First-principles data

According to r²SCAN+rVV10, Ti16N17 (space group P-3m1, No. 164) has a cell volume V of 312.5 Å³, a number of atoms in the cell of 33 and a volume per atom of 9.470 Å³.
At the DFT (PBEsol) level, sodium metaaluminate (space group P4_12_12, No. 92) shows a cell volume V of 201.0 Å³ and a number of atoms in the cell of 16.
According to r2SCAN meta-GGA, SnPb2Mg3Se6 (space group C2/m, No. 12) has a cell volume V of 591.7 Å³ and a number of atoms in the cell of 24.
According to DFT (PBEsol), Cd2Zn2S3Se (space group P3m1) has a cell volume V of 181.9 Å³ and a number of atoms in the cell of 8.